Calculated properties

r2SCAN gives a disordered solid solution of V0.5Nb0.5Pt2 (Immm, #71) a mean sizes of spin moments in atomic spheres (V) of 0.97 μB.
r2SCAN gives a random alloy of Cu2Mg0.25Mn0.75SiSe4 (Pmn21) a mean sizes of spin moments in atomic spheres (Mn) of 4.27 μB.